Calculated properties

With a learned potential, on a structure that the potential relaxed and DFT didn't, we obtain for Li2Mg2Te3 (space group Cmcm) a volume by a learned potential, on a structure that it relaxed and DFT didn't of 30.01 Å³ per atom, a formation energy by a learned potential, on a structure that it relaxed and DFT didn't of -1.040 eV per atom and an energy above rivals by a learned potential, on a structure that it relaxed and DFT didn't of 91 meV per atom.
Calculations on Sr3GeN3 (space group R-3) with r²SCAN yield a lattice thermal conductivity along a at 300 K by the Boltzmann equation in r2SCAN of 4.94 W/(m K), a lattice thermal conductivity along b at 300 K by the Boltzmann equation in r2SCAN of 4.94 W/(m K), a lattice thermal conductivity along c at 300 K by the Boltzmann equation in r2SCAN of 4.39 W/(m K), a free path beyond which half of the heat is carried at 300 K by the Boltzmann equation in r2SCAN of 57.1 nm, a mean lattice thermal conductivity with one isotope of each element at 300 K by the Boltzmann equation in r2SCAN of 4.78 W/(m K) and a share of the heat-carrying phonons' scattering that is by four-phonon collisions at 300 K by the Boltzmann equation in r2SCAN of 4.3 %.
Calculations on amorphous Ge48Se32Te20 with r2SCAN+rVV10 (remark: a learned potential made the glass) yield a density of 5.046 g/cm³, a Young's modulus of 28.468 GPa, a mean coordination of 2.943, a mean bond length of 2.562 Å and a formation energy of -0.059 eV/atom.
With r2SCAN+rVV10, we obtain for C3H14Cl5N (space group Cc) an electrons per atom (filled shells, Cl 3p) of 5.4 and a band centre from the valence band top (filled shells, Cl 3p) of -1.02 eV.
With r²SCAN, we obtain for Y2TeO6 (space group P212121) (temp. 300 K) a lattice thermal conductivity within one 100 nm grain (a) of 3.0 W/(m K), a lattice thermal conductivity within one 100 nm grain (b) of 2.8 W/(m K) and a lattice thermal conductivity within one 100 nm grain (c) of 2.8 W/(m K).
With r2SCAN+D3(BJ)-ATM, we obtain for the (010) facet of double perovskite Ca2ScSbO6 (t_film = 5.6 Å) a surface electron affinity of 2.70 eV.
With r2SCAN+rVV10, we obtain for IrIn31Sb32 (space group Cm) a formation energy of -0.15 eV/atom.
Calculations on CaZn2As2 (0001) [P-3m1]/CrGeTe3 (0001) [R-3] with r2SCAN+rVV10 yield a work of separation of 0.64 J/m², a shortest distance across of 2.80 Å and an interface dipole of -0.49 eV.
Calculations on AuAsO2 (space group P21/m) (+1.6% (001) biaxial strain) with HSE06 yield a calculated smallest direct gap of 2.778 eV.
With r²SCAN, we obtain for Li2BaBe4O6 (space group P4/ncc) an isochoric specific heat at 298 K of 0.727 J/(g K).
With G0W0 from r2SCAN, we obtain for CrB-type CaSi a lifetime of electrons at 2 eV by G0W0 of 3.9 fs, an inelastic mean free path of electrons at 2 eV by G0W0 of 1.7 nm, an inelastic mean free path of electrons at 5 eV by G0W0 of 0.5 nm, a lifetime of holes at 2 eV by G0W0 of 4.7 fs and an inelastic mean free path of holes at 2 eV by G0W0 of 1.8 nm.
With r²SCAN, we obtain for Sc2Zn16Sn (space group R3m) a nearest neighbours (Zn–Zn) of 2.47 Å, a nearest neighbours (Zn–Sn) of 2.66 Å and a nearest neighbours (Sc–Zn) of 2.93 Å.
Calculations on Ti4AgIn (space group Cmmm) with r²SCAN yield an electrons per atom (filled shells, In 5p) of 2.7 and a band centre from the Fermi level (filled shells, In 5p) of -2.73 eV.
With r²SCAN, we obtain for MgGaF5 (space group C2/c) a hole mass (harmonic mean over directions) of 3.474 m_e.
With r²SCAN, we obtain for Gd3TaO7 (space group Cmcm) a volume of 13.5 Å³/atom.
Calculations on Cu2InBS4 (space group I-4) (temp. 600 K) with r²SCAN yield a lattice thermal conductivity within one 100 nm grain (a) of 1.5 W/(m K), a lattice thermal conductivity within one 100 nm grain (b) of 1.5 W/(m K) and a lattice thermal conductivity within one 100 nm grain (c) of 1.4 W/(m K).
Calculations on Sc3ZnO (space group Cmcm) with LDA yield a calculated band gap of 0.00 eV.
With r²SCAN, we obtain for Sc3MgAl (space group Cmcm) (remark: metallic, and in good metals electrons carry most of the heat) a bulk over shear modulus of 1.57, a longitudinal sound speed of 6.48 km/s, a transverse sound speed of 3.80 km/s, a mean sound speed of 4.21 km/s, a Debye temperature of 449 K and a minimum lattice thermal conductivity of 1.0 W/(m K).
Calculations on cubic double perovskite Sr2AlNbO6 (temp. 300 K) with r²SCAN yield a cubic forces at classical thermal displacements percent of harmonic of 12, a four phonon percent of heat carrying phonons scattering of 18 and a tunnelling percent of conductivity of 8.
With r²SCAN, we obtain for Sc4PdZn2Al (space group R-3m) a formation energy of -0.55 eV/atom.
Calculations on BaNa2HfSe3S (space group Cm) with PBEsol yield a hole mass (harmonic mean over directions) of 0.931 m_e, a shear modulus (Hill average) of 12.13 GPa, a Young's modulus (Hill average) of 31.73 GPa, a Poisson's ratio (Hill average) of 0.308 and a longitudinal speed of sound in a polycrystal of 2.979 km/s.
Calculations on Mo2Cr3Fe (space group R-3m) (under 4 GPa) with PBEsol yield a lowest optical phonon at the zone centre (negative if imaginary) of 137.8 cm⁻¹.
In the lab, Zn2VO4 (Fd-3m) shows a density of 5.2 g/cm³. Calculations on Zn2VO4 (space group Imma) with r2SCAN+U yield a density of 5.52 g/cm³ and an energy above competing phases of 20 meV/atom.
Calculations on Ca2Ir3As4 (space group P4mm) with HSE06 (remark: doubtful: it includes the strain energy of another functional's geometry) yield a formation energy of -0.74 eV/atom.